Simulation summary

compound, space group, method, result
Y4ZrSi3, "P-31m, no. 162", r2SCAN meta-GGA, "spin polarisation of the current, negative for the minority spin 1 %; lowest plasma frequency of any direction 1.82 eV; highest plasma frequency of any direction 2.21 eV; resistivity times mean free path 34.4 10⁻¹⁶ Ω m²; resistivity times mean free path, along the best axis 30.9 10⁻¹⁶ Ω m²; resistivity times mean free path, along the worst axis 44.6 10⁻¹⁶ Ω m²"
Li3MgGe, "R3m, no. 160", r2SCAN+rVV10, "spin polarisation of the current, negative for the minority spin 0.00 %; root-mean-square Fermi velocity 8.13 10⁵ m/s; lowest plasma frequency of any direction 4.33 eV; resistivity times mean free path 20.9 10⁻¹⁶ Ω m²; resistivity times mean free path, along the best axis 18.4 10⁻¹⁶ Ω m²; resistivity times mean free path, along the worst axis 22.5 10⁻¹⁶ Ω m²"